DFT results

InCa2NaBr6 (R3) by r²SCANh => cell volume (hexagonal axes, Z = 3) 1000 Å³, volume per atom 33.34 Å³
AlMoO3 (P63/mmc) by r²SCAN+U => unit-cell volume 105.7 Å³, number of formula units Z 2
GaTaO4 (F-43m) by PET-OMAD-S (machine-learned potential) => cell volume V (Z = 4) 602.1 Å³
Co2Mg (Fd-3m) by r²SCAN => volume of the unit cell 318.0 Å³, number of formula units Z 8
zincblende mercury(II) selenide (F-43m) by PET-MAD-S 1.6 (machine-learned potential) => unit cell volume 238.5 Å³, number of atoms in the cell 8
Bi2OS2 (P4/nmm) by r²SCAN+D3(BJ) => unit cell volume (Z = 2) 216.5 Å³
aluminium monoselenide (R3m) by r²SCAN+rVV10 => cell volume V (hexagonal axes, 12 atoms) 299.8 Å³, volume per atom 24.98 Å³
Al3Li5Si2P2 (P-4m2) by HSE06 => unit cell volume 199.3 Å³, number of atoms in the cell 12